compound	symmetry	system	functional	remark	E$_f$ [eV atom⁻¹]
lanthanum lutetium lithium oxide La$_3$LuLi$_4$O$_4$	#107	-	SevenNet-l3i5 (machine-learned potential)	doubtful: it relaxed to a cell whose proportions differ from the given one's by over 8%	-1.8
U2H2IBr3	P3m1	-	r2SCAN+rVV10	-	-1.3
Y$_6$AsPSe$_4$	#12	-	DFT-LDA	doubtful: it includes the strain energy of another functional's geometry	-1.9
Ir4As4Se3S	R3	-	DFT (PBEsol)	-	-0.6
tantalum molybdenum selenide TaMoSe$_4$	#8	2D slab, 1 layer	rVV10	-	-0.6
UPt$_4$Au intermetallic	#216	-	r2SCAN meta-GGA	-	-0.7
BaCuBi	P63/mmc	-	vdW-DF2	doubtful: it includes the strain energy of another functional's geometry	-0.6
Ti$_2$TaPt intermetallic	#131	-	r2SCAN meta-GGA	-	-0.6